compound  symmetry  case  functional  remark  result
tantalum monophosphide  I41md  Br_{P} center, on 1 of 18 sublattice sites  r2SCAN+SOC  doubtful: it includes the strain energy of another functional's geometry  substitution energy 3.14 eV
CaZn2Al5  Immm  -  DFT-r2SCAN  -  resistivity times mean free path along worst axis 30.6 ×10⁻¹⁶ Ω m²
NaNbO2F2  P21/c  at a temperature of 300 K  DFT-r2SCAN  -  lattice thermal conductivity within one 100 nm grain (a) 1.1 W/(m K); lattice thermal conductivity within one 100 nm grain (b) 2.2 W/(m K); lattice thermal conductivity within one 100 nm grain (c) 2.6 W/(m K)
HfZrIr  Pnma  -  DFT-r2SCAN  -  states at Fermi level with spin-orbit coupling 0.68 per eV per atom; cohesive energy with spin-orbit coupling 6.82 eV/atom